First-principles data

orthorhombic Rh₃CoV₂ [Cmmm] by r2SCAN → C11 322 GPa, C12 171 GPa, C13 179 GPa, C22 313 GPa, C23 163 GPa, C33 362 GPa
monoclinic KMo₃O₁₄P₂ [P2₁/m] by r2SCAN+U → C11 39.9 GPa, C12 11.2 GPa, C13 30.9 GPa, C22 203 GPa, C23 21.2 GPa, C33 144 GPa
Ca2TaN3 [Cmc21] by r2SCAN → C44 63.5 GPa, C55 44.8 GPa, C66 65.3 GPa
orthorhombic Li₂KAs [Pmmn] by r2SCAN → C44 13.8 GPa, C55 9.6 GPa, C66 27.0 GPa
trigonal TlSb₃F₁₈ [P3̄] by r2SCAN+rVV10 → C11 33.3 GPa, C12 15.4 GPa, C13 12.7 GPa, C33 45.9 GPa, C44 12.1 GPa, C14 0.1 GPa
orthorhombic Ga₅Rh₆Fe [Cmmm] by r2SCAN → C44 93.9 GPa, C55 97.9 GPa, C66 69.7 GPa
orthorhombic Sn₂InS₄ [Cmmm] by r2SCAN → C44 25.0 GPa, C55 36.9 GPa, C66 16.3 GPa
RuIr2Ga4 [I4/mmm] by r2SCAN → C11 299 GPa, C12 145 GPa, C13 149 GPa, C33 291 GPa, C44 92.5 GPa, C66 95.8 GPa
MgVP2O7 [C2] by r2SCAN+U → C11 259 GPa, C12 56.4 GPa, C13 89.5 GPa, C22 206 GPa, C23 116 GPa, C33 210 GPa
monoclinic Sn₅Ni₂La₄ [C2/m] by r2SCAN → C44 51.8 GPa, C55 44.0 GPa, C66 30.1 GPa, C15 1.8 GPa, C25 1.1 GPa, C35 -0.8 GPa
monoclinic P₄S₆ [P2₁/m] by r2SCAN+rVV10 → C44 6.1 GPa, C55 7.1 GPa, C66 8.9 GPa, C15 0.9 GPa, C25 2.9 GPa, C35 -1.2 GPa
Ba2Au2Bi [Immm] by r2SCAN+rVV10 → C11 72.3 GPa, C12 30.1 GPa, C13 38.8 GPa, C22 64.1 GPa, C23 31.5 GPa, C33 68.1 GPa
orthorhombic Al₂PtY [Cmcm] by r2SCAN → C11 211 GPa, C12 71.5 GPa, C13 103 GPa, C22 160 GPa, C23 43.4 GPa, C33 163 GPa
hexagonal GaSc₄N₃ [P6₃/mmc] by r2SCAN → C11 317 GPa, C12 83.7 GPa, C13 64.8 GPa, C33 298 GPa, C44 104 GPa
alpha-Rb₂Te by r2SCAN+rVV10 → C11 13.2 GPa, C12 10.3 GPa, C13 9.5 GPa, C22 22.8 GPa, C23 12.6 GPa, C33 27.0 GPa
Sc6CS5 [C2/m] by r2SCAN → C46 16.0 GPa